DFT results

Calculations on F-43m ZnSe(100) on Fm-3m CaS(100) with r2SCAN+rVV10 yield a work of separation of 0.81 J/m², a shortest distance across of 2.38 Å and an interface dipole of 1.30 eV.